DFT results

1. C6H4Cl2MnN2 (space group P21/c, no. 14): r2SCAN+rVV10 shifted to the HSE06 gap refractive index n (λ → ∞) 1.71, high-frequency dielectric constant ε_∞ 2.94, refractive index at 589 nm 1.75, long-wavelength Δn 0.314, optical anisotropy Δn (589 nm) 0.346, Abbe number 28
2. C10H12Cl2CuN4O2 (space group P-1, no. 2): r2SCAN+rVV10 shifted to the HSE06 gap refractive index n (λ → ∞) 1.91, high-frequency dielectric constant ε_∞ 3.63, refractive index at 589 nm 2.06, long-wavelength Δn 0.598, optical anisotropy Δn (589 nm) 0.803, direct absorption edge (α = 1 μm⁻¹) 2.52 eV
3. C5H7N3O3 (space group P21/c, no. 14): r2SCAN+rVV10 shifted to the HSE06 gap refractive index n (λ → ∞) 1.75, high-frequency dielectric constant ε_∞ 3.07, refractive index at 589 nm 1.80, long-wavelength Δn 0.480, optical anisotropy Δn (589 nm) 0.546, Abbe number 22
4. C2H2F5N3S (space group P21/c, no. 14): r2SCAN+rVV10 shifted to the HSE06 gap refractive index n (λ → ∞) 1.59, high-frequency dielectric constant ε_∞ 2.52, refractive index at 589 nm 1.60, long-wavelength Δn 0.100, optical anisotropy Δn (589 nm) 0.106, Abbe number 49
5. TlPbPrBr6 (space group P-31c, no. 163): r2SCAN+rVV10 shifted to the HSE06 gap refractive index n (λ → ∞) 1.99, high-frequency dielectric constant ε_∞ 3.97, refractive index at 589 nm 2.07, long-wavelength Δn 0.044, optical anisotropy Δn (589 nm) 0.051, Abbe number 18
6. defect pyrochlore RbFe2F6: r2SCAN+U shifted to the HSE06 gap refractive index n (λ → ∞) 1.56, high-frequency dielectric constant ε_∞ 2.42, refractive index at 589 nm 1.56, long-wavelength Δn 0.038, optical anisotropy Δn (589 nm) 0.042, direct absorption edge (α = 1 μm⁻¹) 1.49 eV
7. NiP2O7 (space group C2, no. 5): r2SCAN+U shifted to the HSE06 gap refractive index n (λ → ∞) 2.51, high-frequency dielectric constant ε_∞ 6.31, refractive index at 589 nm 2.32, long-wavelength Δn 0.727, optical anisotropy Δn (589 nm) 0.749, direct absorption edge (α = 1 μm⁻¹) 1.37 eV
8. LiFeI4 (space group P-42c, no. 112): r2SCAN+U+rVV10 shifted to the HSE06 gap refractive index n (λ → ∞) 2.11, high-frequency dielectric constant ε_∞ 4.47, refractive index at 589 nm 2.45, long-wavelength Δn 0.005, optical anisotropy Δn (589 nm) 0.017, direct absorption edge (α = 1 μm⁻¹) 2.27 eV
9. alpha-PtO2 (space group P-3m1, no. 164): r2SCAN+rVV10 shifted to the HSE06 gap refractive index n (λ → ∞) 2.69, high-frequency dielectric constant ε_∞ 7.22, refractive index at 589 nm 2.84, long-wavelength Δn 0.652, optical anisotropy Δn (589 nm) 0.743, Abbe number 14
10. SrCuScSe3 (space group P21/m, no. 11): r2SCAN shifted to the HSE06 gap refractive index n (λ → ∞) 2.63, high-frequency dielectric constant ε_∞ 6.92, refractive index at 589 nm 2.95, long-wavelength Δn 0.180, optical anisotropy Δn (589 nm) 0.342, direct absorption edge (α = 1 μm⁻¹) 2.16 eV
11. FeTi4(PO4)6 (space group C2, no. 5): r2SCAN+U shifted to the HSE06 gap refractive index n (λ → ∞) 1.86, high-frequency dielectric constant ε_∞ 3.46, refractive index at 589 nm 1.92, long-wavelength Δn 0.006, optical anisotropy Δn (589 nm) 0.008, Abbe number 17
12. C6H4CuNO2 (space group Fdd2, no. 43): r2SCAN+rVV10 shifted to the HSE06 gap refractive index n (λ → ∞) 1.90, high-frequency dielectric constant ε_∞ 3.62, refractive index at 589 nm 2.09, long-wavelength Δn 0.338, optical anisotropy Δn (589 nm) 0.229, direct absorption edge (α = 1 μm⁻¹) 2.21 eV